* AuNiMn2Sb2 (R3m): PET-OMat-S (machine-learned potential) unit-cell volume (hexagonal axes, 18 atoms) 355.5 Å³
* Cr2LiNaF6 (Pc): r²SCAN unit-cell volume 246.4 Å³, number of formula units Z 2, volume per atom 12.32 Å³
* TaNb2Mo2Rh (I4mm): PET-MAD-S 1.6 (machine-learned potential) unit-cell volume 395.8 Å³, number of formula units Z 4, volume per atom 16.49 Å³
* Al5N2Sb3 (Imm2): PBEsol unit-cell volume (20 atoms) 386.6 Å³
* Ba7Ga32SnO56 (C2): r²SCAN unit-cell volume (192 atoms) 2857 Å³
* PdLiPt3 (P2/m): PET-OMat-S (machine-learned potential) unit-cell volume 148.8 Å³, number of formula units Z 2
* EuBa3O4 (Pm-3m): PBE unit-cell volume (8 atoms) 163.6 Å³, volume per atom 20.46 Å³
* TiIn2CsCl6 (C2/m): r²SCAN+U+rVV10 unit-cell volume (20 atoms) 629.8 Å³
* Cd2Rb2OSe2 (C2/m): PBEsol unit-cell volume (Z = 2) 370.4 Å³
* BaRhPb3 (I4mm): vdW-DF-C09 unit-cell volume 288.8 Å³, number of atoms in the cell 10, volume per atom 28.88 Å³
* inverse spinel TiMg2O4 (Imma): HSE06 unit-cell volume (28 atoms) 298.4 Å³
* TiPd5Sb (P4/mmm): LDA unit-cell volume 112.0 Å³, number of formula units Z 1, volume per atom 16.01 Å³
* WB (P-6m2): PBEsol unit-cell volume 22.58 Å³, number of formula units Z 1
* In2ZnS4 (P-42m): r²SCAN unit-cell volume 168.7 Å³, number of atoms in the cell 7
* Hg2PdK2Cl8 (C2/m): MACE-MPA-0 (machine-learned potential) unit-cell volume 807.1 Å³, number of atoms in the cell 26
* V2Fe2BiAs (P-4m2): SevenNet-l3i5 (machine-learned potential) unit-cell volume 94.85 Å³, number of formula units Z 1, volume per atom 15.81 Å³